Task: estimate the r²SCAN result for TiRh (Cmcm).
Answer: current spin polarisation (positive for majority spin) 0.0 %, smallest principal plasma frequency 1.29 eV, ħω_p (largest principal component) 3.08 eV, bulk resistivity times mean free path, ρ_0λ 24.1 10⁻¹⁶ Ω m², minimum ρλ over the transport axes 14.8 10⁻¹⁶ Ω m² and ρλ figure of merit along the least favorable axis 73.9 10⁻¹⁶ Ω m²

Task: estimate the r²SCAN result for Lu3Ni2Ir4B3 (C222).
Answer: current spin polarisation (positive for majority spin) 0.0 %, smallest principal plasma frequency 2.09 eV, ħω_p (largest principal component) 3.18 eV, bulk resistivity times mean free path, ρ_0λ 21.3 10⁻¹⁶ Ω m², minimum ρλ over the transport axes 14.3 10⁻¹⁶ Ω m² and ρλ figure of merit along the least favorable axis 31.3 10⁻¹⁶ Ω m²

Task: estimate the r2SCAN+rVV10 result for Nb2PTe2 (R-3m).
Answer: current spin polarisation (positive for majority spin) 0.0 %, √⟨v_F²⟩ 5.07 10⁵ m/s, smallest principal plasma frequency 1.26 eV, bulk resistivity times mean free path, ρ_0λ 21.9 10⁻¹⁶ Ω m², minimum ρλ over the transport axes 15.3 10⁻¹⁶ Ω m² and ρλ figure of merit along the least favorable axis 170.3 10⁻¹⁶ Ω m²

Q: What does r2SCAN+rVV10 give for LuIrH (P4/mmm)?
A: The current spin polarisation (positive for majority spin) is 0.0 %, the √⟨v_F²⟩ is 8.45 10⁵ m/s, the smallest principal plasma frequency is 3.03 eV, the bulk resistivity times mean free path, ρ_0λ is 15.0 10⁻¹⁶ Ω m², the minimum ρλ over the transport axes is 6.9 10⁻¹⁶ Ω m² and the ρλ figure of merit along the least favorable axis is 36.9 10⁻¹⁶ Ω m².

Q: What does r2SCAN+rVV10 give for Lu3BC3 (Cmcm)?
A: The current spin polarisation (positive for majority spin) is 0.0 %, the √⟨v_F²⟩ is 4.78 10⁵ m/s, the smallest principal plasma frequency is 2.13 eV, the bulk resistivity times mean free path, ρ_0λ is 51.0 10⁻¹⁶ Ω m², the minimum ρλ over the transport axes is 48.7 10⁻¹⁶ Ω m² and the ρλ figure of merit along the least favorable axis is 52.6 10⁻¹⁶ Ω m².

Q: What does r2SCAN+rVV10 give for ZrIrSn (P-62m)?
A: The current spin polarisation (positive for majority spin) is 0.0 %, the √⟨v_F²⟩ is 6.46 10⁵ m/s, the smallest principal plasma frequency is 0.83 eV, the bulk resistivity times mean free path, ρ_0λ is 39.6 10⁻¹⁶ Ω m², the minimum ρλ over the transport axes is 14.2 10⁻¹⁶ Ω m² and the ρλ figure of merit along the least favorable axis is 372.3 10⁻¹⁶ Ω m².

Q: What does r²SCAN give for Mn3AgAu (P4/nmm)?
A: The current spin polarisation (positive for majority spin) is 0.0 %, the smallest principal plasma frequency is 1.54 eV, the ħω_p (largest principal component) is 5.03 eV, the bulk resistivity times mean free path, ρ_0λ is 17.4 10⁻¹⁶ Ω m², the minimum ρλ over the transport axes is 12.2 10⁻¹⁶ Ω m² and the ρλ figure of merit along the least favorable axis is 130.8 10⁻¹⁶ Ω m².

Q: What does r2SCAN+rVV10 give for YIrC (P4/mmm)?
A: The current spin polarisation (positive for majority spin) is 0.0 %, the √⟨v_F²⟩ is 8.72 10⁵ m/s, the smallest principal plasma frequency is 3.90 eV, the bulk resistivity times mean free path, ρ_0λ is 10.4 10⁻¹⁶ Ω m², the minimum ρλ over the transport axes is 4.7 10⁻¹⁶ Ω m² and the ρλ figure of merit along the least favorable axis is 25.9 10⁻¹⁶ Ω m².

Q: What does r²SCAN give for ScFe2Ir5 (I4/mmm)?
A: The current spin polarisation (positive for majority spin) is 0.0 %, the smallest principal plasma frequency is 2.05 eV, the ħω_p (largest principal component) is 3.00 eV, the bulk resistivity times mean free path, ρ_0λ is 18.2 10⁻¹⁶ Ω m², the minimum ρλ over the transport axes is 15.3 10⁻¹⁶ Ω m² and the ρλ figure of merit along the least favorable axis is 29.3 10⁻¹⁶ Ω m².

Task: estimate the r²SCAN result for Lu5Ir2 (C2/c).
Answer: current spin polarisation (positive for majority spin) 0.0 %, smallest principal plasma frequency 1.45 eV, ħω_p (largest principal component) 1.99 eV, bulk resistivity times mean free path, ρ_0λ 33.5 10⁻¹⁶ Ω m², minimum ρλ over the transport axes 28.9 10⁻¹⁶ Ω m² and ρλ figure of merit along the least favorable axis 46.8 10⁻¹⁶ Ω m²

Q: What does r²SCAN give for TaNiB2 (Pnma)?
A: The current spin polarisation (positive for majority spin) is 0.0 %, the smallest principal plasma frequency is 1.91 eV, the ħω_p (largest principal component) is 3.90 eV, the bulk resistivity times mean free path, ρ_0λ is 22.8 10⁻¹⁶ Ω m², the minimum ρλ over the transport axes is 14.9 10⁻¹⁶ Ω m² and the ρλ figure of merit along the least favorable axis is 53.3 10⁻¹⁶ Ω m².

Task: estimate the r²SCAN result for Ba3Sr2Ge3 (I-42m).
Answer: current spin polarisation (positive for majority spin) 0.0 %, smallest principal plasma frequency 0.55 eV, ħω_p (largest principal component) 2.12 eV, bulk resistivity times mean free path, ρ_0λ 61.8 10⁻¹⁶ Ω m², minimum ρλ over the transport axes 43.1 10⁻¹⁶ Ω m² and ρλ figure of merit along the least favorable axis 465.3 10⁻¹⁶ Ω m²

Task: estimate the r2SCAN+rVV10 result for TaPb4Se2 (P3m1).
Answer: current spin polarisation (positive for majority spin) 0.0 %, √⟨v_F²⟩ 8.78 10⁵ m/s, smallest principal plasma frequency 2.05 eV, bulk resistivity times mean free path, ρ_0λ 16.0 10⁻¹⁶ Ω m², minimum ρλ over the transport axes 11.4 10⁻¹⁶ Ω m² and ρλ figure of merit along the least favorable axis 82.2 10⁻¹⁶ Ω m²

Task: estimate the r²SCAN result for Sc3Ru3BAs2 (P-62m).
Answer: current spin polarisation (positive for majority spin) 0.0 %

Q: What does r²SCAN give for MoCo2Al2Ge3 (P-1)?
A: The current spin polarisation (positive for majority spin) is 70 %, the smallest principal plasma frequency is 1.48 eV, the ħω_p (largest principal component) is 2.01 eV, the bulk resistivity times mean free path, ρ_0λ is 45.5 10⁻¹⁶ Ω m², the minimum ρλ over the transport axes is 33.8 10⁻¹⁶ Ω m² and the ρλ figure of merit along the least favorable axis is 59.6 10⁻¹⁶ Ω m².

Q: What does r2SCAN+rVV10 give for La2H5 (R-3m)?
A: The current spin polarisation (positive for majority spin) is 0.0 %, the √⟨v_F²⟩ is 3.74 10⁵ m/s, the smallest principal plasma frequency is 0.74 eV, the bulk resistivity times mean free path, ρ_0λ is 41.2 10⁻¹⁶ Ω m², the minimum ρλ over the transport axes is 28.8 10⁻¹⁶ Ω m² and the ρλ figure of merit along the least favorable axis is 292.5 10⁻¹⁶ Ω m².